{"compound": "cubic K2SeBr6", "space_group": "Fm-3m", "method": "r2SCAN+rVV10", "potassium electric field gradient (Vzz) [×10²¹ V/m²]": 0.00, "selenium electric field gradient (Vzz) [×10²¹ V/m²]": 0.00, "bromine electric field gradient (Vzz) [×10²¹ V/m²]": 46.3, "electric field gradient asymmetry η at the bromine nucleus": 0.00, "abs(CQ) for Br [MHz]": 346, "highest ν_NQR(Br) [MHz]": 173}
{"compound": "monoclinic ordered BeZnTe0.5Se1.5", "space_group": "C2", "method": "HSE06", "mean atomic volume [Å³/atom]": 21.2}
{"compound": "Na2TiSe3", "space_group": "C2/m", "method": "r2SCAN", "computed lowest direct bandgap [eV]": 1.11}
{"compound": "tetragonal Al2Pd5La", "space_group": "I4/mmm", "method": "r2SCAN", "modulus of rigidity [GPa]": 47.0, "Young's modulus [GPa]": 126, "lateral contraction ratio ν": 0.34, "ρ [g/cc]": 9.11, "hydrostatic bulk modulus [GPa]": 131, "universal anisotropy factor AU": 0.04}
{"compound": "tetragonal ordered Ta0.5Nb0.5Pt7", "space_group": "P4/mmm", "method": "r2SCAN", "electronic DOS at the Fermi energy [per eV per atom]": 0.78}
{"compound": "cubic HfO2(111)/HfS2(0001) interface", "method": "r2SCAN+rVV10", "work of separation W_sep [J/m²]": 0.45, "minimum atom–atom distance between film and substrate [Å]": 3.24, "interfacial dipole [eV]": 0.71}
{"compound": "monoclinic Al11PdY", "space_group": "C2/m", "method": "r2SCAN", "absorptive part of the interband relative permittivity at 0.5 eV": 184, "absorptive part of the interband relative permittivity at 0.75 eV": 116, "absorptive part of the interband relative permittivity at 1 eV": 77, "absorptive part of the interband relative permittivity at 1.25 eV": 60, "absorptive part of the interband relative permittivity at 1.5 eV": 42, "absorptive part of the interband relative permittivity at 2 eV": 28}
{"compound": "tetragonal BiNi2Y5", "space_group": "I4/mcm", "method": "r2SCAN", "vib. free energy (50 K) [meV atom⁻¹]": 19, "vib. free energy (100 K) [meV atom⁻¹]": 12, "vib. free energy (200 K) [meV atom⁻¹]": -15, "vib. free energy (298 K) [meV atom⁻¹]": -55, "vib. free energy (600 K) [meV atom⁻¹]": -220, "vib. free energy (1000 K) [meV atom⁻¹]": -500}
{"compound": "tetragonal InAsS4", "space_group": "I-4", "system": "p-type carriers", "method": "r2SCAN+SOC", "thermopower S with 1e+18 carriers/cm³ at 900 K [uV/K]": 807, "thermopower S with 1e+19 carriers/cm³ at 900 K [uV/K]": 609, "thermopower S with 1e+20 carriers/cm³ at 900 K [uV/K]": 412, "thermopower S with 1e+21 carriers/cm³ at 900 K [uV/K]": 223}
{"compound": "monoclinic CdSeO4·H2O", "space_group": "P21/c", "system": "n-type carriers", "method": "HSE06+SOC", "thermopower S with 1e+18 carriers/cm³ at 600 K [uV/K]": -476, "thermopower S with 1e+19 carriers/cm³ at 600 K [uV/K]": -281, "thermopower S with 1e+20 carriers/cm³ at 600 K [uV/K]": -112}
{"compound": "triclinic Ag2Au10La", "space_group": "P-1", "method": "r2SCAN", "electronic density of states near the Fermi level (within about 0.4 eV) [states/eV per atom]": 0.285}
{"compound": "Co3NiIr5Pt", "space_group": "Pm", "system": "double counting: fixed, bands: pbesol, kelvin: 600", "method": "PBEsol+DMFT at 600 K with a fixed double counting, paramagnetic", "Eg (DMFT, paramagnetic) [eV]": 0.0, "effective mass enhancement from dynamical mean-field theory": 1.91, "Sommerfeld coefficient γ per formula unit from DMFT [mJ/(mol K²)]": 98.3, "maximum persistent local magnetic moment along one axis in the paramagnetic state (DMFT) [Bohr magnetons]": 1.07, "largest single-axis instantaneous local moment from dynamical mean-field theory [Bohr magnetons]": 1.73}
{"compound": "tetragonal PbHg2SiP4", "space_group": "I-4", "method": "r2SCAN", "lattice thermal conductivity along the most conductive direction at room temperature (BTE, r2SCAN) [W m-1 K-1]": 1.87}
{"compound": "orthorhombic Pt2Hf3Si3", "space_group": "Cmcm", "method": "r2SCAN", "shortest Si–Si bond length [Å]": 2.33, "NN Pt–Si separation [Å]": 2.42, "NN Hf–Si separation [Å]": 2.71}
{"compound": "triclinic La[B(OH)4](SO4)·H2O", "space_group": "P-1", "method": "r2SCAN+rVV10", "electron mass parallel to the b-axis [m0]": 35}
{"compound": "Rb2Ag2PaSe4", "space_group": "C2/m", "method": "r2SCAN+rVV10", "magnitude of the spin contribution to the protactinium magnetic moment in the presence of SOC [Bohr magnetons]": 0.91}
{"compound": "hexagonal NpB2", "space_group": "P6/mmm", "method": "r2SCAN", "absorptive part of the interband relative permittivity at 3 eV": 15, "absorptive part of the interband relative permittivity at 5 eV": 8.3}
{"compound": "tetragonal Y2SrH4O2", "space_group": "I4/mmm", "method": "r2SCAN", "smallest energy separation to the next band among states near the valence band maximum [eV]": 1.70, "effective hole mass mh* along the direction of smallest mass [m0]": 0.42, "hole effective mass in the heaviest direction [m0]": 0.46, "depth of the highest opposite-spin valence state below the valence band maximum [eV]": 0.00, "splitting between the top two valence bands at the VBM [eV]": 1.87}
{"compound": "MoSi2-type AlAu2", "system": "+1% biaxial strain in the (110) plane", "method": "HSE06", "lowest optical-branch frequency at the BZ center (negative for an imaginary mode) [cm-1]": 76.41}
{"compound": "tetragonal In2Pt9Sc", "space_group": "P4/mmm", "method": "r2SCAN", "computed band gap with SOC [eV]": 0.00}
{"compound": "Si2TeSe3", "space_group": "Cm", "method": "r2SCAN+rVV10", "average electron effective mass [m0]": 0.62}
{"compound": "CuS2O7", "space_group": "P-1", "system": "at 3 GPa", "method": "HSE06", "total magnetic moment per atom [Bohr magnetons per atom]": 0.10}
{"compound": "tetragonal NbHf2Ge2", "space_group": "P4/mbm", "method": "r2SCAN", "ΔEf [eV atom⁻¹]": -0.74}
{"compound": "Sr2YAg5S6", "space_group": "C2/m", "method": "r2SCAN shifted to the HSE06 gap", "refractive index for 589 nm light polarised parallel to the b-axis": 2.60, "refractive index (589 nm, 36° from c)": 2.74, "n (λ = 589 nm, E at 29° to a)": 2.76}